DFT results

r²SCAN+rVV10 predicts that Ba4Bi2O (I4/mmm) has a total spin moment of 0.00 μB per formula unit. r2SCAN meta-GGA predicts that KBiTi2O6 (I4mm, #107) has a total spin moment of 0.00 μB per formula unit. r²SCAN+U+rVV10 predicts that VSCl3 (P2/c, #13) has a total spin moment of 0.00 μB per formula unit. DFT (PBE) predicts that double perovskite La2FeCrO6 (R-3, #148) has a total spin moment of 2.0 μB per formula unit. r²SCAN+D4 gives P2O2F4 (Cc, #9) a total spin moment of 0.00 μB per formula unit. rSCAN predicts that low-temperature phase MnBi (P6_3/mmc, #194) has a total spin moment of 3.95 μB per formula unit. WC predicts that WCrO6 (P4/mmm) has a total spin moment of 0.13 μB per formula unit. SOGGA gives Co2Al2Cu3 (I4mm) (remark: another spin order may be lower) a total spin moment of 1.85 μB per formula unit. HLE17 gives Y5Ru2O12 (C2/m) (remark: other calculations of this phase find no net moment) a total spin moment of 5.00 μB per formula unit. r2SCAN meta-GGA gives Ni3AuC (Pm-3m, #221) a total spin moment of 0.91 μB per formula unit. r²SCAN+rVV10 predicts that BiRu2O5 (Pnma, #62) has a total spin moment of 0.00 μB per formula unit. r²SCAN+rVV10 predicts that RuPS3 (C2/m, #12) has a total spin moment of 0.00 μB per formula unit. r2SCAN meta-GGA gives Mn2Pd5In (Pbam, #55) a total spin moment of 9.33 μB per formula unit. r2SCAN meta-GGA gives TiMnTe4 (C2/m, #12) a total spin moment of 3.37 μB per formula unit. r2SCAN meta-GGA gives ThFe2CAs (Cmcm, #63) a total spin moment of 0.00 μB per formula unit. r²SCAN+rVV10 gives Sr3Y4O9 (R32, #155) a total spin moment of 0.00 μB per formula unit.